First-principles data

MgCuAs [Pnma] by r2SCAN meta-GGA -> energy above the convex hull 18 meV per atom, energy of cohesion 3.25 eV atom⁻¹, density 5.53 g/cm3
C8H16Cl3N4S2Sb [P-1, triclinic] by r2SCAN+rVV10 -> energy above the convex hull 176 meV per atom, energy of cohesion 4.14 eV atom⁻¹, density 1.87 g/cm3, ΔEf with SOC -0.287 eV atom⁻¹
CeNa2Sb2Se6 [C2/m, monoclinic] by r2SCAN+rVV10 -> energy above the convex hull 50 meV per atom, energy of cohesion 3.60 eV atom⁻¹, density 4.92 g/cm3, ΔEf with SOC -1.015 eV atom⁻¹
Dy4B4O11F2 [C2/c, monoclinic] by r2SCAN meta-GGA (remark: 4f levels left out) -> energy above the convex hull 34 meV per atom, density 7.25 g/cm3
Fe2ZnCuBa2F14 [C2/c, monoclinic] by r2SCAN+U -> energy above the convex hull 18 meV per atom, density 4.94 g/cm3
Fr8Br3Cl5 [R-3m, rhombohedral] by r2SCAN+rVV10 -> energy above the convex hull 53 meV per atom, density 4.94 g/cm3, ΔEf with SOC -2.111 eV atom⁻¹
MnFe5P6O24 [P1, triclinic] by r2SCAN+U -> energy above the convex hull 49 meV per atom, density 3.51 g/cm3
barium zinc fluoride (BaZnF4) [Pnma, orthorhombic] by r2SCAN meta-GGA -> energy above the convex hull 8 meV per atom, energy of cohesion 4.57 eV atom⁻¹, density 5.23 g/cm3
Np2NaRb3Se6 [C2/m, monoclinic] by r2SCAN+rVV10 -> energy above the convex hull 0.0 meV per atom, energy of cohesion 4.08 eV atom⁻¹, density 5.48 g/cm3, ΔEf with SOC -1.606 eV atom⁻¹
Th(HSO4)2(SO4) [P-1] by r2SCAN meta-GGA -> energy above the convex hull 0.0 meV per atom, energy of cohesion 4.83 eV atom⁻¹, density 3.82 g/cm3, ΔEf with SOC -1.852 eV atom⁻¹
Fr2LiMoBr6 [Fm-3m] by r2SCAN+U+rVV10 -> energy above the convex hull 4 meV per atom, density 5.43 g/cm3, ΔEf with SOC -1.549 eV atom⁻¹
Mg5Ca3Si8O24 [P1, triclinic] by r2SCAN meta-GGA -> energy above the convex hull 9 meV per atom, energy of cohesion 6.16 eV atom⁻¹, density 3.24 g/cm3